DFT results

[r2SCAN with HSE06's shift] Ge0.21P0.06Se0.65S0.08 glass (remark: a learned potential made the glass): refractive index at 1550 nm = 2.426
[r2SCAN with HSE06's shift] amorphous Ge28Si21Ga20Te31 (remark: a learned potential made the glass): refractive index at 1550 nm = 4.332
[r2SCAN with HSE06's shift] Ge0.36Se0.42S0.22 glass (remark: a learned potential made the glass): refractive index at 1550 nm = 2.427
[r2SCAN with HSE06's shift] Ge0.38Sb0.14Te0.48 glass (remark: a learned potential made the glass): refractive index at 1550 nm = 5.098